Calculations on TcN4Cl2 [No. 139] with r2SCAN+rVV10 yield a total magnetic moment of 0.00 μB per formula unit.